{"compound": "P41212 TeO2(110) on P42/mnm RuIn3(100)", "method": "r2SCAN+rVV10 with HSE06 band edges", "valence band offset (film relative to the substrate) [eV]": -2.52, "conduction band offset (film relative to the substrate) [eV]": 1.05}
{"compound": "Cu2AlBSe4", "space_group": "I-4", "method": "r²SCAN", "specific isochoric heat capacity cv at T = 298 K [J/(g K)]": 0.368}